InGaTeS5 (P1)
functional: PBEsol
remark: doubtful: it relaxed to a cell whose proportions differ from the given one's by over 8%
unit cell volume: 209.8 Å³
number of atoms in the cell: 8